{"formula": "In4 S1 Se2 Te1", "case": "freestanding sheet", "xc": "HSE06", "ΔE_mix vs. isostructural 2D In4Se3S and 2D In4Te3S [meV per atom]": 1.362}